First-principles data

formula	symmetry	case	functional	remark	result
wurtzite MgTe	P6₃mc, no. 186	Ni_Mg defect	r2SCAN+rVV10 with HSE06 band edges	-	(+1/0) defect level above the top of the valence band 0.41 eV; (+1/0) defect level below the bottom of the conduction band 2.97 eV; (0/-1) defect level above the top of the valence band 2.01 eV; (0/-1) defect level below the bottom of the conduction band 1.36 eV
alpha-TeO2	P41212	Te vacancy	HSE06 hybrid DFT	further charges may be stable	(+2/-1) defect level above the top of the valence band 1.34 eV; (+2/-1) defect level below the bottom of the conduction band 2.82 eV; (-1/-2) defect level above the top of the valence band 1.52 eV; (-1/-2) defect level below the bottom of the conduction band 2.64 eV; (-2/-4) defect level above the top of the valence band 1.66 eV; (-2/-4) defect level below the bottom of the conduction band 2.50 eV
non-crystalline Hf₃₃.₃₃O₆₆.₆₇ (at.%)	-	S_Hf defect, mean over sites	r2SCAN meta-GGA	the same calculation in HSE06 failed its lab check; a learned potential made the glass	(+2/+1) defect level above the top of the valence band 2.85 eV; (+1/0) defect level above the top of the valence band 0.50 eV; (0/-1) defect level above the top of the valence band 3.15 eV; (+2/0) defect level above the top of the valence band 1.68 eV
zinc-blende GeSi	F-43m	Er on Si's site	r2SCAN with HSE06 band edges	4f levels left out	(0/-1) defect level above the top of the valence band 0.55 eV; (0/-1) defect level below the bottom of the conduction band 0.55 eV
C-type Y₂O₃	-	Al_Y–Al_Y pair	r2SCAN meta-GGA	the host may rearrange around Al_Y–Al_Y(+2)	(+2/+1) defect level above the top of the valence band 0.11 eV
Y₄Zr₃O₁₂	P-1, no. 2	V_Y defect, site 2i at 0.3 0.13 0.61	HSE06 hybrid DFT	further charges may be stable	(+3/+1) defect level above the top of the valence band 0.92 eV; (+3/+1) defect level below the bottom of the conduction band 4.90 eV; (+1/0) defect level above the top of the valence band 1.46 eV; (+1/0) defect level below the bottom of the conduction band 4.36 eV; (0/-1) defect level above the top of the valence band 1.58 eV; (0/-1) defect level below the bottom of the conduction band 4.24 eV
Cu₂CdSnSe₃S	Cm, no. 8	Li_Cd defect	HSE06 hybrid DFT	-	(0/-1) defect level above the top of the valence band 0.04 eV; (0/-1) defect level below the bottom of the conduction band 0.70 eV
β-MgMoO₄	-	F_O defect, site 8j at 0.14 0.36 0.61	r2SCAN with HSE06 band edges	further charges may be stable	(+1/0) defect level above the top of the valence band 3.51 eV; (+1/0) defect level below the bottom of the conduction band 1.68 eV
AgMg₂InS₄	I-42m, no. 121	V_In defect	r2SCAN with HSE06 band edges	further charges may be stable	(-2/-3) defect level above the top of the valence band 2.50 eV; (-2/-3) defect level below the bottom of the conduction band 0.32 eV
α-quartz SiO₂	-	C_O–Cuᵢ pair	PBE0	-	(+2/+1) defect level above the top of the valence band 1.34 eV; (+1/0) defect level above the top of the valence band 3.52 eV; (0/-1) defect level above the top of the valence band 5.66 eV
zinc-blende GaAs	F-43m, no. 216	Feᵢ defect	r2SCAN with HSE06 band edges	-	(+1/0) defect level above the top of the valence band 1.01 eV; (+1/0) defect level below the bottom of the conduction band 0.34 eV
SrMgB2O5	P21/c	Sr vacancy	DD-RSH-CAM	further charges may be stable	(0/-1) defect level above the top of the valence band 2.52 eV; (0/-1) defect level below the bottom of the conduction band 6.47 eV; (-1/-2) defect level above the top of the valence band 3.19 eV; (-1/-2) defect level below the bottom of the conduction band 5.80 eV
columbite-type SnO₂	-	C_O defect	DD-RSH-CAM	further charges may be stable	(+4/+2) defect level above the top of the valence band 3.05 eV; (+4/+2) defect level below the bottom of the conduction band 1.27 eV; (+2/+1) defect level above the top of the valence band 3.18 eV; (+2/+1) defect level below the bottom of the conduction band 1.14 eV; (+1/0) defect level above the top of the valence band 3.72 eV; (+1/0) defect level below the bottom of the conduction band 0.59 eV
AgBiP2Se6	R-3	P vacancy, site 6c at 0 0 0.22	r2SCAN+rVV10 with HSE06 band edges	further charges may be stable	(+1/-1) defect level above the top of the valence band 0.93 eV; (+1/-1) defect level below the bottom of the conduction band 1.12 eV; (-1/-3) defect level above the top of the valence band 1.36 eV; (-1/-3) defect level below the bottom of the conduction band 0.68 eV
TiSn₃O₈	Immm, no. 71	Sb_Sn defect, site 2b at 0 0.5 0.5	r2SCAN with HSE06 band edges	-	(+1/0) defect level above the top of the valence band 3.02 eV; (+1/0) defect level below the bottom of the conduction band 0.74 eV
CaZn₃O₄	Cm, no. 8	Oᵢ defect	HSE06 hybrid DFT	-	(+1/0) defect level above the top of the valence band 0.84 eV; (+1/0) defect level below the bottom of the conduction band 2.18 eV; (0/-2) defect level above the top of the valence band 2.53 eV; (0/-2) defect level below the bottom of the conduction band 0.50 eV
Ba2SiSe4	P21/m	Se on Si's site	DD-RSH-CAM	further charges may be stable	(+2/0) defect level above the top of the valence band 1.06 eV; (+2/0) defect level below the bottom of the conduction band 2.76 eV; (0/-2) defect level above the top of the valence band 2.02 eV; (0/-2) defect level below the bottom of the conduction band 1.80 eV; (-2/-4) defect level above the top of the valence band 2.63 eV; (-2/-4) defect level below the bottom of the conduction band 1.19 eV
ordered Hf₀.₅Zr₀.₅O₂	Pc, no. 7	La_Zr–Y_Zr pair, an ordered alloy	PBE0	the host may rearrange around La_Zr–Y_Zr(+1)	(+1/0) defect level above the top of the valence band 1.06 eV
alpha-V2O5	Pmmn	Co on V's site	r2SCAN+rVV10 with HSE06 band edges	further charges may be stable	(+4/+3) defect level above the top of the valence band 0.65 eV; (+4/+3) defect level below the bottom of the conduction band 2.61 eV; (+3/+2) defect level above the top of the valence band 1.35 eV; (+3/+2) defect level below the bottom of the conduction band 1.91 eV; (+2/0) defect level above the top of the valence band 1.66 eV; (+2/0) defect level below the bottom of the conduction band 1.61 eV
rutile TiO2	P42/mnm	Ag on Ti's site	r2SCAN with HSE06 band edges	-	(-2/-3) defect level above the top of the valence band 1.86 eV; (-2/-3) defect level below the bottom of the conduction band 1.53 eV
AgPtO2	P2/m	interstitial H	DD-RSH-CAM	-	(+1/0) defect level above the top of the valence band 1.94 eV; (+1/0) defect level below the bottom of the conduction band 0.04 eV; (0/-1) defect level above the top of the valence band 1.95 eV; (0/-1) defect level below the bottom of the conduction band 0.03 eV
zinc-blende BN	-	V_N–Hᵢ pair	HSE06 hybrid DFT	v_N–H_i(-1) can rearrange into a lower defect; v_N–H_i can rearrange into a lower defect	(0/-1) defect level above the top of the valence band 5.15 eV; (0/-1) defect level below the bottom of the conduction band 0.65 eV
Rb₂S₂	P-62m, no. 189	As_S defect, site 4h at 1/3 2/3 0.18	HSE06 hybrid DFT	-	(+1/0) defect level above the top of the valence band 0.66 eV; (+1/0) defect level below the bottom of the conduction band 2.02 eV; (0/-1) defect level above the top of the valence band 2.11 eV; (0/-1) defect level below the bottom of the conduction band 0.57 eV
beta-Ga2O3	C2/m	S on O's site	r2SCAN meta-GGA	S_O(+4) may not be converged; the host may rearrange around S_O(+4)	(+4/+2) defect level above the top of the valence band 0.25 eV